First-principles data

| crystal | symmetry | theory | volume of the unit cell (20 atoms) [Å³] |
|---|---|---|---|
| ordered Sb2Se1.5Te1.5 | C2/m | DFT-PBE | 641.0 |